Simulation summary

In experiments on SrFe12O19 (P63/mmc), the saturation magnetisation is 0.478 T (magnetoplumbite (M-type)). At the r2SCAN+U level, SrFe12O19 (P63/mmc) shows a Js of 0.67 T.

According to r2SCAN, Y3CuN (Cmcm) has a Js of 0.14 T and a spin polarization at EF of 30 %.

According to r2SCAN, ScFe3B2 (No. 191) has a Js of 0.85 T and a spin polarization at EF of -52 %.

According to r2SCAN, Mn2Pd4InSb (No. 166) has a Js of 0.79 T and a spin polarization at EF of -18 %.

At the r2SCAN+rVV10 level, In2NpCl4F2 (No. 12) shows a Js of 0.15 T.

When Co (bcc, Im-3m) is measured, the saturation magnetisation is 0.901 T (1.1 nm film on GaAs(001)). At the r2SCAN level, Co (No. 229) shows a Js of 2.04 T and a spin polarization at EF of -72 %.

According to r2SCAN+rVV10, Rb2KPuCl6 (No. 14) has a Js of 0.18 T.

At the r2SCAN level, Co3Rh (Pmm2) shows a Js of 1.63 T and a spin polarization at EF of -59 %.

At the r2SCAN level, Mn2Co2GeSi (No. 26) shows a Js of 1.24 T and a spin polarization at EF of 70 %.

At the r2SCAN+rVV10 level, TlPuCl4 (No. 15) shows a Js of 0.32 T.

According to r2SCAN+rVV10, Y6GeSe4 (No. 63) has a Js of 0.053 T and a spin polarization at EF of -12 %.

According to r2SCAN+U, Ba2CePuO6 (No. 14) has a Js of 0.27 T.

At the r2SCAN+rVV10 level, GeV4Te8 (No. 216) shows a Js of 0.25 T and a spin polarization at EF of 92 %.

According to r2SCAN, FeCoIr2 (No. 119) has a Js of 1.07 T and a spin polarization at EF of -24 %.

According to r2SCAN, MoFe14Ga (No. 65) has a Js of 2.11 T and a spin polarization at EF of -24 %.

According to r2SCAN+rVV10, C10H15Cl2CrO (P-1) has a Js of 0.041 T.

At the r2SCAN level, LiPtF6 (No. 163) shows a Js of 0.12 T and a spin polarization at EF of -100 %.

At the r2SCAN level, BaBeNpN3 (No. 2) shows a Js of 0.24 T.

According to r2SCAN+U, Fr3MoF8 (No. 121) has a Js of 0.048 T.

At the r2SCAN+rVV10 level, C10H12Br4CuN2 (No. 15) shows a Js of 0.031 T.

According to r2SCAN, Ba3Sr6Pt (R-3m) has a Js of 0.029 T and a spin polarization at EF of -7 %.

At the r2SCAN+U level, TlMgNpCl6 (No. 163) shows a Js of 0.16 T.

According to r2SCAN+U+rVV10, Ba2CrCl6 (P21/c) has a Js of 0.19 T.

According to r2SCAN, TiCoIrSi (F-43m) has a Js of 0.45 T.